At the r²SCAN+rVV10 level, Ag₄SiTe₅ [#79] shows a distance to the convex hull of 59 meV atom⁻¹, a cohesive energy (E_coh) of 3.02 eV per atom, a DOS at EF of 0.35 per eV per atom, an unrenormalized Sommerfeld coefficient γ0 of 8.2 mJ/(mol K²), a ρ_calc of 7.44 g/cm3 and a formation energy E_f calculated with spin–orbit coupling (SOC) of -0.015 eV per atom.
At the r2SCAN level, AlScY [#63] shows a distance to the convex hull of 37 meV atom⁻¹, a cohesive energy (E_coh) of 4.23 eV per atom, a DOS at EF of 0.81 per eV per atom, an unrenormalized Sommerfeld coefficient γ0 of 5.76 mJ/(mol K²) and a ρ_calc of 3.70 g/cm3.
According to r2SCAN, CuNi₅Ti₄ [#123] has a distance to the convex hull of 79 meV atom⁻¹, a cohesive energy (E_coh) of 4.90 eV per atom, a DOS at EF of 0.78 per eV per atom, an unrenormalized Sommerfeld coefficient γ0 of 18.4 mJ/(mol K²) and a ρ_calc of 7.11 g/cm3.
According to r2SCAN, O₆Sr₂TaZn [#12] has a distance to the convex hull of 69 meV atom⁻¹, a cohesive energy (E_coh) of 5.74 eV per atom, a DOS at EF of 0.34 per eV per atom, an unrenormalized Sommerfeld coefficient γ0 of 8.1 mJ/(mol K²), a ρ_calc of 6.82 g/cm3 and a formation energy E_f calculated with spin–orbit coupling (SOC) of -2.731 eV per atom.
At the r2SCAN level, CoGe₃Zr₃ [#12] shows a distance to the convex hull of 9 meV atom⁻¹, a cohesive energy (E_coh) of 5.56 eV per atom, a DOS at EF of 0.43 per eV per atom, an unrenormalized Sommerfeld coefficient γ0 of 7.07 mJ/(mol K²) and a ρ_calc of 7.50 g/cm3.
At the r2SCAN level, LaPd₄Sr₃ [#123] shows a distance to the convex hull of 50 meV atom⁻¹, a cohesive energy (E_coh) of 3.84 eV per atom, a DOS at EF of 0.35 per eV per atom, an unrenormalized Sommerfeld coefficient γ0 of 6.56 mJ/(mol K²) and a ρ_calc of 6.76 g/cm3.
At the r2SCAN level, LaSc2Pt2 [I4/mmm] shows a distance to the convex hull of 41 meV atom⁻¹, a cohesive energy (E_coh) of 5.77 eV per atom, a DOS at EF of 1.26 per eV per atom, an unrenormalized Sommerfeld coefficient γ0 of 14.80 mJ/(mol K²), a ρ_calc of 8.99 g/cm3 and a formation energy E_f calculated with spin–orbit coupling (SOC) of -1.092 eV per atom.
At the r2SCAN level, S₃V₂ [#2] shows a distance to the convex hull of 19 meV atom⁻¹, a cohesive energy (E_coh) of 4.86 eV per atom, a DOS at EF of 0.21 per eV per atom, an unrenormalized Sommerfeld coefficient γ0 of 2.45 mJ/(mol K²) and a ρ_calc of 3.82 g/cm3. Experiment gives S3V2 (phase not stated) a density of 4.7 g/cm³ (288 to 298 K).
At the r2SCAN level, InTi₄ [#71] shows a distance to the convex hull of 46 meV atom⁻¹, a cohesive energy (E_coh) of 4.34 eV per atom, a DOS at EF of 0.66 per eV per atom, an unrenormalized Sommerfeld coefficient γ0 of 7.85 mJ/(mol K²) and a ρ_calc of 5.57 g/cm3.
According to r2SCAN, Ta4FeNi [I422] has a distance to the convex hull of 39 meV atom⁻¹, a cohesive energy (E_coh) of 6.98 eV per atom, a DOS at EF of 0.83 per eV per atom, an unrenormalized Sommerfeld coefficient γ0 of 11.76 mJ/(mol K²), a ρ_calc of 15.06 g/cm3 and a formation energy E_f calculated with spin–orbit coupling (SOC) of -0.134 eV per atom.
According to r2SCAN, Ru₅Sc₂Si₂Ti [#127] has a distance to the convex hull of 37 meV atom⁻¹, a cohesive energy (E_coh) of 6.12 eV per atom, a DOS at EF of 0.73 per eV per atom, an unrenormalized Sommerfeld coefficient γ0 of 17.1 mJ/(mol K²) and a ρ_calc of 7.76 g/cm3.
According to r2SCAN, BaCuMg₃ [#221] has a distance to the convex hull of 70 meV atom⁻¹, a cohesive energy (E_coh) of 2.24 eV per atom, a DOS at EF of 0.33 per eV per atom, an unrenormalized Sommerfeld coefficient γ0 of 3.90 mJ/(mol K²) and a ρ_calc of 3.37 g/cm3.
At the r2SCAN level, B2 HgPr shows a distance to the convex hull of 0.0 meV atom⁻¹, a DOS at EF of 1.01 per eV per atom, an unrenormalized Sommerfeld coefficient γ0 of 4.76 mJ/(mol K²), a ρ_calc of 9.99 g/cm3, a net magnetic moment excluding 4f moments of 0.48 μB per formula unit and a formation energy E_f calculated with spin–orbit coupling (SOC) of -0.588 eV per atom.
At the r2SCAN level, GaLaNiPRh [#129] shows a distance to the convex hull of 69 meV atom⁻¹, a cohesive energy (E_coh) of 5.04 eV per atom, a DOS at EF of 0.57 per eV per atom, an unrenormalized Sommerfeld coefficient γ0 of 6.75 mJ/(mol K²) and a ρ_calc of 7.98 g/cm3.
According to r2SCAN, Ir₂LaMg₅ [#71] has a distance to the convex hull of 13 meV atom⁻¹, a cohesive energy (E_coh) of 3.76 eV per atom, a DOS at EF of 0.39 per eV per atom, an unrenormalized Sommerfeld coefficient γ0 of 7.44 mJ/(mol K²), a ρ_calc of 6.31 g/cm3 and a formation energy E_f calculated with spin–orbit coupling (SOC) of -0.401 eV per atom.
At the r2SCAN level, CrZr₅ [#12] shows a distance to the convex hull of 116 meV atom⁻¹, a cohesive energy (E_coh) of 5.21 eV per atom, a DOS at EF of 1.31 per eV per atom, an unrenormalized Sommerfeld coefficient γ0 of 18.54 mJ/(mol K²) and a ρ_calc of 6.37 g/cm3.
According to r2SCAN, Ni₁₂Si₃Zn [#123] has a distance to the convex hull of 7 meV atom⁻¹, a cohesive energy (E_coh) of 4.81 eV per atom, a DOS at EF of 0.57 per eV per atom, an unrenormalized Sommerfeld coefficient γ0 of 21.4 mJ/(mol K²) and a ρ_calc of 8.39 g/cm3.
According to r2SCAN, CeLi₄S₈Sc₃ [#166] has a distance to the convex hull of 40 meV atom⁻¹, a cohesive energy (E_coh) of 4.88 eV per atom, a DOS at EF of 0.12 per eV per atom, an unrenormalized Sommerfeld coefficient γ0 of 4.3 mJ/(mol K²) and a ρ_calc of 3.04 g/cm3.
At the r2SCAN level, Nb₄RhW [#10] shows a distance to the convex hull of 44 meV atom⁻¹, a cohesive energy (E_coh) of 6.71 eV per atom, a DOS at EF of 0.75 per eV per atom, an unrenormalized Sommerfeld coefficient γ0 of 10.56 mJ/(mol K²), a ρ_calc of 10.8 g/cm3 and a formation energy E_f calculated with spin–orbit coupling (SOC) of -0.181 eV per atom.
According to r2SCAN, CaGa₄IrRh₂ [#166] has a distance to the convex hull of 97 meV atom⁻¹, a cohesive energy (E_coh) of 4.54 eV per atom, a DOS at EF of 0.42 per eV per atom, an unrenormalized Sommerfeld coefficient γ0 of 7.84 mJ/(mol K²), a ρ_calc of 8.80 g/cm3 and a formation energy E_f calculated with spin–orbit coupling (SOC) of -0.606 eV per atom.
At the r²SCAN+rVV10 level, As₂BaZn [#139] shows a distance to the convex hull of 59 meV atom⁻¹, a cohesive energy (E_coh) of 3.35 eV per atom, a DOS at EF of 0.13 per eV per atom, an unrenormalized Sommerfeld coefficient γ0 of 1.20 mJ/(mol K²) and a ρ_calc of 5.96 g/cm3.
At the r²SCAN+rVV10 level, SeTe₂Y₃ [#139] shows a distance to the convex hull of 69 meV atom⁻¹, a cohesive energy (E_coh) of 5.15 eV per atom, a DOS at EF of 0.51 per eV per atom, an unrenormalized Sommerfeld coefficient γ0 of 7.20 mJ/(mol K²), a ρ_calc of 6.09 g/cm3 and a formation energy E_f calculated with spin–orbit coupling (SOC) of -1.684 eV per atom.
According to r2SCAN, Ag₄Au₂Ga [#2] has a distance to the convex hull of 50 meV atom⁻¹, a cohesive energy (E_coh) of 3.07 eV per atom, a DOS at EF of 0.29 per eV per atom, an unrenormalized Sommerfeld coefficient γ0 of 4.76 mJ/(mol K²), a ρ_calc of 12.35 g/cm3 and a formation energy E_f calculated with spin–orbit coupling (SOC) of -0.048 eV per atom.
According to r2SCAN, Al₂Au₂Eu [#129] has a distance to the convex hull of 0.0 meV atom⁻¹, a cohesive energy (E_coh) of 3.98 eV per atom, a DOS at EF of 0.64 per eV per atom, an unrenormalized Sommerfeld coefficient γ0 of 7.60 mJ/(mol K²), a ρ_calc of 9.69 g/cm3 and a formation energy E_f calculated with spin–orbit coupling (SOC) of -0.769 eV per atom.